Task: estimate the r²SCAN result for tetragonal Hg2Mn2Ni (space group I4/mmm, no. 139) (remark: the magnetic order is undecided).
Answer: total magnetic moment 9.10 μB per formula unit

Q: What does PBE+U give for tetragonal Ca3NiO7Ta (space group I4mm, no. 107) (remark: another spin order may be lower)?
A: The total magnetization per formula unit is 1.00 Bohr magnetons.